Computed values

Hf$_{2}$TiInN (#123) by r²SCAN => formation enthalpy -0.90 eV/atom
LaPd$_{4}$Sb (#65), (110) surface plane, terminated by a half-occupied layer of PdSb over Pd by r²SCAN => mean in-plane tensile surface stress 1.6 N/m
V5Mn6Al (Immm) by r²SCAN => electron occupation of the 3d subshell per vanadium atom 3.9, barycentre of the filled part of the V 3d band referenced to the Fermi energy -1.92 eV, electron occupation of the 3d subshell per manganese atom 5.8, barycentre of the filled part of the Mn 3d band referenced to the Fermi energy -2.48 eV, electron occupation of the 3p subshell per aluminum atom 2.8, barycentre of the filled part of the Al 3p band referenced to the Fermi energy -3.23 eV
Sn$_{2}$O$_{3}$ (#148), point defect $\mathrm{V_{O}}$ by r2SCAN+rVV10 with HSE06 band edges => E$_{ZPL}$ (hole capture, initial charge -1) 2.22 eV, relaxation energy for hole capture in charge state -1 0.47 eV, mean phonon energy ħω for hole capture at q = -1 46 meV, classical barrier for nonradiative hole capture in charge state -1 1.64 eV, luminescence peak if a centre of charge -1 captures a hole radiatively 1.75 eV, emission linewidth at 300 K for hole capture by the -1 charge state 0.41 eV